DFT results

Within r²SCAN, magnesium zirconium trioxide (MgZrO3) (R-3) is found to have a unit cell volume (hexagonal axes) of 348.3 Å³ and a number of formula units Z of 6.